Computed values

According to SevenNet-0 (machine-learned potential), ZnCo2In (P4/mmm) (remark: doubtful: it relaxed to a cell whose proportions differ from the given one's by over 8%) has a unit cell volume (4 atoms) of 55.07 Å³.